compound	symmetry	functional	remark	result
Ni2WO6	P312	r2SCAN+U	-	volume of the conventional unit cell 91.53 Å³; number of atoms in the cell 9
InSbBr6	No. 5	r2SCAN+rVV10	-	volume of the conventional unit cell (16 atoms) 517.4 Å³; volume per atom 32.34 Å³
Rb3Ta2AsS11	No. 9	HSE06+D3	-	volume of the conventional unit cell 1672 Å³; number of atoms in the cell 68; volume per atom 24.59 Å³
NiPtS2	No. 76	r2SCAN+rVV10	-	volume of the conventional unit cell (Z = 8) 501.8 Å³
Li3AgBe4P4	No. 107	PET-OMat-S (machine-learned potential)	-	volume of the conventional unit cell (Z = 2) 322.2 Å³
Zn3(SeH)2Se2	Fdd2	r2SCAN+rVV10	-	volume of the conventional unit cell 1541 Å³; number of formula units Z 8
BaPdCl6	R-3m	r2SCAN+rVV10	-	volume of the conventional unit cell (hexagonal axes) 600.2 Å³; number of atoms in the cell 24
Mn2CoIn	No. 216	PET-OMat-S (machine-learned potential)	not the ground state	volume of the conventional unit cell (Z = 4) 231.6 Å³